Ni7Ge3 (C2/m) | DFT (r2SCAN) | cell volume (20 atoms): 229.6 Å³
Ir5VSc2B2 (P4/mbm) | DFT (r2SCAN) | cell volume (Z = 2): 269.0 Å³ | volume per atom: 13.45 Å³